Compound, Symmetry, Method, Result
ordered MgTe0.25Se0.75, "I-42m, tetragonal", r2SCAN+rVV10, mass density 3.46 g cm⁻³; signed distance to the hull of all other phases (positive above) 29 meV atom⁻¹; cohesion energy 3.57 eV atom⁻¹
ZnLi2O2, "Cc, monoclinic", r2SCAN, formation energy -1.81 eV atom⁻¹
HgRuHf4, "P4/mmm, tetragonal", r2SCAN+rVV10, volume per atom 19.7 A^3/atom
LaLuF6, Pmc21, r2SCAN, magnetic moment 0.00 μB per atom
CdAu6Gd, "Fm-3m, cubic", r2SCAN, bulk modulus B0 116 GPa
KPbNbTcO6, F-43m, HSE06, Js 0.00 T
TiSnO4, P21212, r2SCAN, magnetic moment 0.00 μB per atom
LiScGeO4, Imma, PBE, volume per atom 10.8 A^3/atom